Simulation summary

compound  symmetry  functional  result
Ga₃AlAs₃P  R3m, No. 160  HSE06 hybrid DFT  cell volume V (hexagonal axes) 535.1 Å³; number of formula units Z 3
MnNb3Se8  P-3m1  r2SCAN+rVV10  cell volume V (Z = 1) 268.3 Å³